LiNa3O8Pb3 in No. 166 by r²SCAN => electron effective mass 0.34 m_0